Compound; Symmetry; Functional; ρλ along the worst axis [×10⁻¹⁶ Ω m²]
TiTe (titanium monotelluride); P63/mmc; r2SCAN; 51.6